Crystal, Symmetry, Case, Theory, Sommerfeld coefficient [mJ/(mol K²)]
trinickel tetraselenide (Ni3Se4), C2/m, fixed Pd3Se4 cell, PBEsol+DMFT, 15.225
NiGa2Se4, I-4, -, PBEsol+DMFT, 32.389
CaNiPN, -, "(100) film, about 7 Å thick (on the ordered crystal's own axes), with Ba for the outermost Ca", PBEsol+DMFT, 3.020
Ta6FeAlGa, P-6, -, PBEsol+DMFT, 12.672
Mo3Cu, Pm-3n, -, PBEsol+DMFT, 7.480
VHfCN, P4/nmm, -, PBEsol+DMFT, 4.960
RbCoSe2, I-4m2, -, PBEsol+DMFT, 9.692
MoAs, P-6m2, -, PBEsol+DMFT, 2.348
HfTaMn2, P4/mmm, "(110) facet, 4.3 Å slab", PBEsol+DMFT, 46.80
TaRh, -, "(001)-oriented film, thickness ≈ 11 Å, indexed as {0001} in the underlying hexagonal cell, Co substituted for the outermost Rh", PBEsol+DMFT, 5.862
Y2CoPdC, P4/mmm, "(001) biaxial strain, ε = -1%", PBEsol+DMFT, 7.390
Li3NiH6, C2/m, -, PBEsol+DMFT, 4.56
Ni7Ga, I4/mmm, -, PBEsol+DMFT, 79.848
Pt3Ni7, C2/m, "(100) facet, 12.8 Å slab", PBEsol+DMFT, 122.9
Ti3Co3NiPtAl2, Cm, "-3.6% uniaxial strain along [010], other dimensions held", PBEsol+DMFT, 32.41
TiCrN, P4/nmm, -, PBEsol+DMFT, 5.394
CoCuAl4, R-3m, fixed PtCuAl4 cell, PBEsol+DMFT, 7.932
CoCuAs, F-43m, -, PBEsol+DMFT, 10.458
Ni5S, C2/m, -, PBEsol+DMFT, 27.846
Co2AgPd, P21/m, -, PBEsol+DMFT, 100.32
NbAl6, C2/m, uniaxial strain ∥ [001]: -0.8%, PBEsol+DMFT, 8.183
CoMoP2, P63/mmc, "(11-20) facet, 8.2 Å slab", PBEsol+DMFT, 8.524
Ta2NbSi2, P4/mbm, "(100) facet, 6.7 Å slab", PBEsol+DMFT, 14.840
RhSn2, I4/mcm, -, PBEsol+DMFT, 2.910